First-principles data

Formula	Symmetry	Case	Method	Remark	Result
MgS<sub>2</sub>O<sub>7</sub>	P-1, #2	oxygen-site vacancy (V<sub>O</sub>), site 2i at 0.22 0.52 0.86	r²SCAN with HSE06 band edges	From another starting structure this defect rearranged the whole cell, so a lower form exists, its energies are upper limits, and its levels may be wrong	zero-phonon line energy E<sub>ZPL</sub> for capture of a hole by the defect with charge -1 5.03 eV; lattice reorganization energy λ (h⁺ capture, initial q = -1) 1.84 eV; average phonon energy ⟨ħω⟩ for hole trapping at a defect of charge -1 59 meV; lower-bound estimate of the Huang–Rhys parameter S for hole trapping in charge state -1 31.4; ΔE<sub>b</sub> (classical, nonradiative hole capture, q = -1) 1.38 eV; emission peak energy for radiative hole capture in charge state -1 3.19 eV
copper(I) tetrathiophosphate	Pmn21	Er replacing Cu, Wyckoff position 2a (0, 0.15, 0)	r²SCAN with HSE06 band edges	-	zero-phonon line energy E<sub>ZPL</sub> for capture of a hole by the defect with charge +1 1.20 eV; lattice reorganization energy λ (h⁺ capture, initial q = +1) 0.31 eV; average phonon energy ⟨ħω⟩ for hole trapping at a defect of charge +1 33 meV; lower-bound estimate of the Huang–Rhys parameter S for hole trapping in charge state +1 9.5; ΔE<sub>b</sub> (classical, nonradiative hole capture, q = +1) 0.62 eV; emission peak energy for radiative hole capture in charge state +1 0.88 eV
ScAlO<sub>3</sub> perovskite	Pnma, #62	aluminum-site vacancy (V<sub>Al</sub>)	r²SCAN with HSE06 band edges	-	ZPL energy for electron capture by the -2 charge state 4.95 eV; relaxation energy for electron capture in charge state -2 1.13 eV; mean phonon energy ħω for electron capture at q = -2 62 meV; Huang–Rhys factor (lower bound) for electron capture in the -2 charge state 18.1; classical activation energy for non-radiative electron capture by a centre of charge -2 3.26 eV; emission peak energy for radiative electron capture in charge state -2 3.83 eV
Ag2InBS4	I-4	F on S's site	r²SCAN with HSE06 band edges	-	ZPL energy for electron capture by the 0 charge state 1.17 eV; relaxation energy for electron capture in charge state 0 0.93 eV; mean phonon energy ħω for electron capture at q = 0 21 meV; Huang–Rhys factor (lower bound) for electron capture in the 0 charge state 43.3; classical activation energy for non-radiative electron capture by a centre of charge 0 0.02 eV
MgMoTeO<sub>6</sub>	P2<sub>1</sub>2<sub>1</sub>2, #18	fluorine incorporated on the oxygen sublattice (F<sub>O</sub>), site 4c at 0.22 0.67 0.11	r²SCAN+rVV10 with HSE06 band edges	-	zero-phonon line energy E<sub>ZPL</sub> for capture of a hole by the defect with charge 0 3.27 eV; lattice reorganization energy λ (h⁺ capture, initial q = 0) 1.12 eV; average phonon energy ⟨ħω⟩ for hole trapping at a defect of charge 0 49 meV; lower-bound estimate of the Huang–Rhys parameter S for hole trapping in charge state 0 22.7; ΔE<sub>b</sub> (classical, nonradiative hole capture, q = 0) 1.03 eV; emission peak energy for radiative hole capture in charge state 0 2.15 eV
Cu<sub>4</sub>Zr<sub>7</sub>S<sub>16</sub>	R3m, #160	phosphorus incorporated on the sulfur sublattice (P<sub>S</sub>), site 9b at 0.17 0.83 0.26	r²SCAN with HSE06 band edges	-	zero-phonon line energy E<sub>ZPL</sub> for capture of a hole by the defect with charge -1 0.77 eV; lattice reorganization energy λ (h⁺ capture, initial q = -1) 0.25 eV; average phonon energy ⟨ħω⟩ for hole trapping at a defect of charge -1 16 meV; lower-bound estimate of the Huang–Rhys parameter S for hole trapping in charge state -1 15.0; ΔE<sub>b</sub> (classical, nonradiative hole capture, q = -1) 0.28 eV; emission peak energy for radiative hole capture in charge state -1 0.52 eV
AlGeP	P3m1	O on P's site, site 1c at 2/3 1/3 0.41	r²SCAN with HSE06 band edges	-	ZPL energy for electron capture by the 0 charge state 0.82 eV; relaxation energy for electron capture in charge state 0 0.36 eV; mean phonon energy ħω for electron capture at q = 0 23 meV; Huang–Rhys factor (lower bound) for electron capture in the 0 charge state 15.6; classical activation energy for non-radiative electron capture by a centre of charge 0 0.15 eV; emission peak energy for radiative electron capture in charge state 0 0.47 eV
Mg4P6N12S	I-43m	interstitial S	r²SCAN with HSE06 band edges	-	zero-phonon line energy E<sub>ZPL</sub> for capture of a hole by the defect with charge -1 4.42 eV; lattice reorganization energy λ (h⁺ capture, initial q = -1) 1.51 eV; average phonon energy ⟨ħω⟩ for hole trapping at a defect of charge -1 45 meV; lower-bound estimate of the Huang–Rhys parameter S for hole trapping in charge state -1 33.9; ΔE<sub>b</sub> (classical, nonradiative hole capture, q = -1) 1.39 eV; emission peak energy for radiative hole capture in charge state -1 2.90 eV
Sr<sub>3</sub>P<sub>6</sub>O<sub>6</sub>N<sub>8</sub>	P-3, #147	strontium-site vacancy (V<sub>Sr</sub>), site 2d at 1/3 2/3 0.12	r²SCAN with HSE06 band edges	-	ZPL energy for electron capture by the -1 charge state 5.00 eV; relaxation energy for electron capture in charge state -1 0.91 eV; mean phonon energy ħω for electron capture at q = -1 95 meV; Huang–Rhys factor (lower bound) for electron capture in the -1 charge state 9.6; classical activation energy for non-radiative electron capture by a centre of charge -1 4.58 eV; emission peak energy for radiative electron capture in charge state -1 4.09 eV
hexagonal RbMgF<sub>3</sub>	-	barium incorporated on the rubidium sublattice (Ba<sub>Rb</sub>), site 2b at 0 0 0.25	r²SCAN with HSE06 band edges	further charges may be stable	zero-phonon line energy E<sub>ZPL</sub> for capture of a hole by the defect with charge 0 8.67 eV; lattice reorganization energy λ (h⁺ capture, initial q = 0) 1.65 eV; average phonon energy ⟨ħω⟩ for hole trapping at a defect of charge 0 41 meV; lower-bound estimate of the Huang–Rhys parameter S for hole trapping in charge state 0 40.7; ΔE<sub>b</sub> (classical, nonradiative hole capture, q = 0) 7.47 eV; emission peak energy for radiative hole capture in charge state 0 7.02 eV
AgMg<sub>2</sub>InS<sub>4</sub>	I-42m, #121	nitrogen incorporated on the sulfur sublattice (N<sub>S</sub>)	r²SCAN with HSE06 band edges	-	ZPL energy for electron capture by the 0 charge state 1.72 eV; relaxation energy for electron capture in charge state 0 0.36 eV; mean phonon energy ħω for electron capture at q = 0 39 meV; Huang–Rhys factor (lower bound) for electron capture in the 0 charge state 9.3; classical activation energy for non-radiative electron capture by a centre of charge 0 1.25 eV; emission peak energy for radiative electron capture in charge state 0 1.35 eV
K<sub>2</sub>ThSeS<sub>2</sub>	C2/m, #12	sulfur-site vacancy (V<sub>S</sub>)	r²SCAN+rVV10 with HSE06 band edges	further charges may be stable	zero-phonon line energy E<sub>ZPL</sub> for capture of a hole by the defect with charge +1 1.97 eV; lattice reorganization energy λ (h⁺ capture, initial q = +1) 0.77 eV; average phonon energy ⟨ħω⟩ for hole trapping at a defect of charge +1 20 meV; lower-bound estimate of the Huang–Rhys parameter S for hole trapping in charge state +1 38.7; ΔE<sub>b</sub> (classical, nonradiative hole capture, q = +1) 0.46 eV; emission peak energy for radiative hole capture in charge state +1 1.20 eV